compound	symmetry	theory	formation energy [eV atom⁻¹]	experiment
Rb2AsBr5	No. 107	r2SCAN+rVV10	-1.25	-
fergusonite erbium niobate	-	r2SCAN	-3.50	-
stannite Cu2ZnSiTe4	-	r2SCAN	-0.23	-
eta2-CuAl	No. 12	r2SCAN	-0.24	formation enthalpy = -9.8 kcal/mol (298 K)
WMoSe3Te	No. 156	optB86b-vdW	-0.49	-
YFePd6	No. 123	r2SCAN	-0.49	-
CoAlSi	No. 11	PBEsol	-0.50	-
Zr2TiPd4P4	No. 6	r2SCAN	-1.01	-